When zirconium nitride on germanium(110) is calculated with r²SCAN, the interface energy is 1.38 J/m².
We ran GGA-PBEsol on Mg4TiSiO8 [#216] and found that its mean electronic relative permittivity is 3.443, its mean lattice thermal conductivity at 300 K is 17.47 W/(m K), its mean lattice thermal conductivity at 300 K with a single isotope of each element is 17.74 W/(m K), its long-wavelength refractive index (mean over directions) is 1.856 and its birefringence (extraordinary less ordinary index) is 0.000.
We ran r²SCAN on Rh2IrAl8 [#8] and found that its interband ε2 (3 eV) is 13 and its interband ε2 (5 eV) is 11.
When K2Y2TiS6 [#12] is calculated with HSE, the calculated band gap is 2.22 eV.
When monoclinic Ni3Sn4(20-1)/zircon-type hafnium silicate (100) is calculated with r2SCAN+rVV10 (remark: this method failed a lab check: work of separation), the work of separation is 0.61 J/m².
We ran r2SCAN+U shifted to the HSE06 gap on Ca2MnTaO6 [#11] and found that its calculated onset above band gap is 0.29 eV, its onset of direct absorption at 10 per μm is 3.67 eV, its direct absorption at 589 nm is 0.00 per μm and its efficiency of an ideal solar cell 0.5 μm thick by direct absorption is 7.2 %.
We ran rev-vdW-DF2 on Pd4CoIr7 [C2] and found that its net moment is 0.21 μB/atom.
When Mg3Ni4In2 [P-3m1] is calculated with r²SCAN, the plasma frequency is 5.32 eV, the rms Fermi velocity is 5.50 ×10⁵ m/s, the resistivity times mean free path is 10.1 ×10⁻¹⁶ Ω m², the lowest plasma frequency is 4.59 eV, the highest plasma frequency is 5.65 eV and the resistivity times mean free path along best axis is 9.19 ×10⁻¹⁶ Ω m².
We ran r²SCAN on Ba2CaAl2Ge2 [#71] and found that its unscreened plasma energy of free electrons is 2.10 eV, its least unscreened plasma energy over polarisations is 0.71 eV, its lowest plasmon is 10.77 eV, its sunlight absorbed by an opaque piece is 57 %, its daylight through a 10 nm film is 28 % and its width of hyperbolic range is 0.22 eV.
We ran r²SCAN on Zr2TiN [#194] and found that its bulk modulus is 133 GPa.
We ran r²SCAN on Mn2Pd3S6 [#229] and found that its energy of formation is -0.62 eV/atom.
We ran r²SCAN on LaNi2In5 [#71] and found that its states at the Fermi level per eV per atom of its element (La 5d) is 0.53, its states at the Fermi level per eV per atom of its element (La 4f) is 0.11, its states at the Fermi level per eV per atom of its element (Ni 3d) is 0.39, its states at the Fermi level per eV per atom of its element (In 5s) is 0.041 and its states at the Fermi level per eV per atom of its element (In 5p) is 0.21.